BaIr2Zn2B in P4/mmm; r2SCAN (remark: metallic, and in good metals electrons carry most of the heat); B/G 1.37; longitudinal wave velocity 4.46 km s⁻¹; transverse acoustic velocity 2.71 km s⁻¹; Debye velocity 3.00 km s⁻¹; Θ_D 343 K; minimum phonon thermal conductivity 0.81 W/m-K
monoclinic La4SnSbTe2 in P2/m, monoclinic; r²SCAN+rVV10; absorption cross section per unit volume of a small sphere in water from 400 to 700 nm 14 μm²/μm³; absorption cross section per unit volume of a small sphere in water from 700 to 1350 nm 6.0 μm²/μm³
FePtCl6 in C2/c; r²SCAN+U+rVV10; volume per atom 23.1 A^3/atom
monoclinic ZnBeSe2 in Cm, monoclinic; r2SCAN; elastic shear modulus 39.3 GPa; Young's modulus E 99.6 GPa; Poisson coefficient 0.27; density ρ 4.84 g/cm3; bulk modulus 71.2 GPa; universal anisotropy index A^U 0.18
triclinic PbSnSTe in P-1, triclinic, neutral H at an interstitial site, 32-atom supercell, referenced to the pure elements; LDA (remark: doubtful: it includes the strain energy of another functional's geometry); E_f 0.39 eV
CuC5N2H5I in P-1, (121) surface, ending in H over I, from the bulk band edges; HSE06; surface ionisation energy 5.74 eV
trigonal Sc3Pb2N2 in P-3m1, trigonal; r2SCAN; E_f -1.31 eV atom⁻¹
tetragonal Sr3Al2O6 in I4/mmm, tetragonal; r2SCAN; volume per atom 12.9 A^3/atom
monoclinic Cu2HgSiTe3S in Cm, monoclinic; r²SCAN+rVV10 and r²SCAN (remark: signs depend on the cell's orientation); piezoelectric coefficient d31 3.5 pC/N; piezoelectric coefficient d32 0.9 pC/N; piezoelectric coefficient d33 -1.9 pC/N; piezoelectric coefficient d35 -0.2 pC/N
hexagonal SrRh in P6_3/mmc, hexagonal; r2SCAN; elastic shear modulus 24.9 GPa; Young's modulus E 65.4 GPa; Poisson coefficient 0.31; density ρ 5.79 g/cm3; bulk modulus 55.3 GPa; universal anisotropy index A^U 1.5
Ca4GeAs in P4/mmm; r2SCAN; g(E_F) 0.43 per eV per atom
orthorhombic YScS3 in Pnma, orthorhombic, temperature: 300 K; r2SCAN; median free path of the heat carriers 8.1 nm; thermal-conductivity-weighted median phonon group velocity 2.7 km s⁻¹; τ_median of heat-conducting phonons 3.1 ps